Calculated properties

DFT (r2SCAN) run on Ba12Ag6Ga (space group Im-3) finished: electric field gradient (EFG) Vzz at gallium nuclei = 0.00 ×10²¹ V/m²
DD-RSH-CAM run on NASICON-type RbSn2(PO4)3, carbon on the oxygen site, Wyck. 18f, x/a = 0.04, y/b = 0.22, z/c = 0.2 finished: E(+2/0) - E_VBM = 5.00 eV, E_CBM - E(+2/0) = 3.32 eV, E(0/-1) - E_VBM = 5.15 eV, E_CBM - E(0/-1) = 3.17 eV, E(-1/-2) - E_VBM = 6.71 eV, E_CBM - E(-1/-2) = 1.60 eV
DFT (r2SCAN) run on hexagonal K2SiF6 (space group P63mc) finished: max. longitudinal piezo coefficient e = 0.04 C/m², largest longitudinal piezoelectric charge coefficient = 0.6 pC/N, largest shear piezoelectric modulus d = 1.6 pC/N, abs(dh) = 1.9 pC/N, maximum longitudinal g coefficient = 12.3 mV m/N, maximum piezoelectric coupling k² for the thickness mode = 0.1 %
r2SCAN+rVV10 run on AlAs(110) with an Ag3PS4(100) overlayer finished: work of separation per unit area = 0.699 J/m2, closest atomic contact across the interface = 2.36 Å, interface dipole potential = -0.665 eV
DFT (r2SCAN) run on LiCe2HfS5 (space group Cmc21) finished: electric field gradient (EFG) Vzz at lithium nuclei = 0.20 ×10²¹ V/m², quadrupole asymmetry parameter for lithium = 0.14, Li quadrupolar coupling constant CQ (absolute value) = 0.191 MHz, highest ν_NQR(Li) = 0.096 MHz, electric field gradient (EFG) Vzz at hafnium nuclei = -14.1 ×10²¹ V/m², quadrupole asymmetry parameter for hafnium = 0.09
DFT (r2SCAN) run on Pd3Sn4 (space group C2/m) finished: net magnetization = 0.0 Bohr magnetons per atom
DFT (r2SCAN) run on K2ZnCl4 (space group I4/mmm) finished: E_f = -1.9 eV/atom
r2SCAN+rVV10 run on P63/mmc Ti2GaC(0001) on P-31c Ti3O(0001) finished: work of separation per unit area = 4.79 J/m2, closest atomic contact across the interface = 2.11 Å, work function difference (Ti2GaC minus Ti3O) = 0.65 eV
hybrid DFT (HSE06) run on HfTiZnIn (space group P4mm) finished: lowest q = 0 optical phonon frequency ν_opt (minus sign if imaginary) = 96.70 cm-1
DFT (r2SCAN) run on Zr3Co2Cu3 (space group P-62m), -0.75% uniaxial strain along [0001] finished: lattice parameter along the a axis = 6.681 Å, lattice parameter c = 3.224 Å, theoretical density = 7.759 g/cm³, mean NN distance = 2.583 Å, distance from cobalt to the closest atom in its first coordination shell = 2.581 Å, longest center-to-vertex distance in the Co coordination polyhedron = 2.671 Å
WC run on YLuGe2 (space group Pmma), (1,1) superlattice (remark: doubtful: it includes the strain energy of another functional's geometry) finished: E_f = -0.9 eV/atom
HISS run on YPt2Au3 (space group Imm2) finished: near-Fermi-level density of states (DOS, window half-width ≈ 0.2 eV) = 0.196 states/eV per atom